First-principles data

HSE06+D3(BJ) gives a $\mathrm{As_{Se}}$ center in MoTaS$_{3}$Se (R3m) (1 in 4) an electronic density of states near the Fermi level (within about 0.4 eV) of 0.424 states/eV per atom.

HISS predicts that a $\mathrm{Ga_{Au}}^{0}$ center in GaZnAuTi (Pmmm) (32-atom cell) has an electronic density of states near the Fermi level (within about 0.4 eV) of 0.402 states/eV per atom.